First-principles data

With PET-OMat-S (machine-learned potential), we obtain for CdSnPBi [R3m] a unit cell volume (hexagonal axes, 12 atoms) of 394.4 Å³.
Calculations on palladium monotelluride [#131] with r2SCAN meta-GGA yield a unit cell volume (4 atoms) of 109.1 Å³ and a volume per atom of 27.27 Å³.
With vdW-DF2, we obtain for Cu2MnGeSe4 [I-42m] a unit cell volume (Z = 2) of 402.7 Å³.
With DFT (PBE), we obtain for monoclinic chromium trichloride a unit cell volume (Z = 4) of 428.6 Å³ and a volume per atom of 26.79 Å³.